Calculated properties

Task: estimate the PET-MAD-S 1.6 (machine-learned potential) result for CaCuAsF (space group No. 129).
Answer: volume of the unit cell (8 atoms) 130.8 Å³

Q: What does DFT-PBEsol give for HfSiC2 (space group No. 186)?
A: The unit cell volume (Z = 2) is 103.8 Å³.

Task: estimate the PET-OMAD-S (machine-learned potential) result for Nb3Ru (space group No. 223).
Answer: volume of the conventional unit cell (8 atoms) 133.4 Å³ and volume per atom 16.67 Å³

Q: What does r2SCAN+U give for Ca2NpF8 (space group No. 139)?
A: The cell volume V (Z = 2) is 328.9 Å³ and the volume per atom is 14.95 Å³.

Q: What does HSEsol give for LuScSi2 (space group No. 38)?
A: The volume of the conventional unit cell (Z = 2) is 149.0 Å³ and the volume per atom is 18.62 Å³.

Q: What does DFT-PBE give for NaCdAsO4 (space group No. 62)?
A: The unit cell volume is 401.2 Å³, the number of atoms in the cell is 28 and the volume per atom is 14.33 Å³.

Q: What does SevenNet-0 (machine-learned potential) give for Ga3AlSe6 (space group No. 8) (remark: doubtful: it relaxed to a cell whose proportions differ from the given one's by over 8%)?
A: The unit cell volume is 528.1 Å³, the number of formula units Z is 2 and the volume per atom is 26.41 Å³.

Q: What does HSE06+D3 give for S (space group No. 63)?
A: The volume of the unit cell (8 atoms) is 206.2 Å³.

Q: What does DFT-r2SCAN give for SrZnAs2 (space group No. 62)?
A: The unit cell volume is 370.1 Å³ and the number of formula units Z is 4.

Q: What does DFT-PBE give for Rb2Ni3S4 (space group No. 194)?
A: The unit cell volume (Z = 2) is 432.4 Å³.

Task: estimate the HSE06+D3 result for Ge2TeSe (space group No. 166).
Answer: unit cell volume (hexagonal axes) 277.8 Å³ and number of atoms in the cell 12

Q: What does DFT-r2SCAN give for Ta5Au4C3 (space group No. 156)?
A: The unit-cell volume (12 atoms) is 177.0 Å³ and the volume per atom is 14.75 Å³.

Q: What does r2SCAN+rVV10 give for MoSeS (space group No. 8)?
A: The unit cell volume is 464.2 Å³ and the number of atoms in the cell is 24.

Q: What does non-SCC DFTB (tight binding) give for beta-Si3N4 (space group P63/m)?
A: The unit-cell volume is 146.5 Å³, the number of formula units Z is 2 and the volume per atom is 10.46 Å³.

Q: What does DFT-r2SCAN give for Ca3Co5Al2Si5 (space group No. 25)?
A: The volume of the unit cell is 231.4 Å³, the number of formula units Z is 1 and the volume per atom is 15.43 Å³.

Q: What does rev-vdW-DF2 give for La2H2Te2SeS (space group No. 6)?
A: The volume of the conventional unit cell is 214.9 Å³, the number of atoms in the cell is 8 and the volume per atom is 26.86 Å³.

Q: What does SevenNet-l3i5 (machine-learned potential) give for Cu2CdTiS2Se2 (space group No. 42)?
A: The volume of the unit cell is 716.3 Å³ and the number of atoms in the cell is 32.

Q: What does r2SCAN+U give for FeB2O4 (space group I-4)?
A: The volume of the unit cell (14 atoms) is 119.3 Å³.

Task: estimate the r2SCAN+U result for α-LiIO3.
Answer: volume of the conventional unit cell 133.6 Å³, number of atoms in the cell 10 and volume per atom 13.36 Å³

Task: estimate the DFT-PBE result for MgAs2O6 (space group No. 136).
Answer: unit cell volume (Z = 2) 182.9 Å³ and volume per atom 10.16 Å³

Q: What does WC give for Al3Sn (space group No. 12)?
A: The unit cell volume is 156.8 Å³ and the number of atoms in the cell is 8.

Q: What does DFT (LDA) give for HfNbN2 (space group No. 123)?
A: The unit-cell volume is 42.93 Å³ and the number of formula units Z is 1.

Task: estimate the DFT-r2SCAN result for Pd5Ag2Au2Sn3 (space group No. 44).
Answer: volume of the conventional unit cell 415.9 Å³, number of formula units Z 2 and volume per atom 17.33 Å³

Task: estimate the DFT-r2SCAN result for Ba2NiReO6 (space group No. 225).
Answer: volume of the conventional unit cell 520.8 Å³, number of atoms in the cell 40 and volume per atom 13.02 Å³

Q: What does DFT-PBE give for PtCoNiSi6 (space group I4mm)?
A: The volume of the conventional unit cell (Z = 2) is 253.1 Å³.

Task: estimate the PBE+U result for Ba2Tb2Cr4O11 (space group No. 65).
Answer: unit-cell volume (Z = 2) 481.1 Å³

Task: estimate the DFT-r2SCAN result for LiAgB2S4 (space group I-4).
Answer: volume of the conventional unit cell (16 atoms) 248.3 Å³

Task: estimate the SevenNet-l3i5 (machine-learned potential) result for Nb2Ti2CN3 (space group No. 6).
Answer: unit-cell volume (8 atoms) 86.19 Å³ and volume per atom 10.77 Å³

Task: estimate the rSCAN result for NbRuAs (space group F-43m).
Answer: volume of the conventional unit cell (Z = 4) 208.2 Å³

Task: estimate the DFT-r2SCAN result for LuAlC (space group No. 63).
Answer: unit cell volume (Z = 4) 184.0 Å³

Q: What does PET-OMAD-S (machine-learned potential) give for HgZnGaAs2 (space group No. 10)?
A: The unit cell volume (5 atoms) is 103.7 Å³.

Task: estimate the r2SCAN+rVV10 result for Ca4N2S (space group No. 62).
Answer: unit cell volume 513.5 Å³ and number of formula units Z 4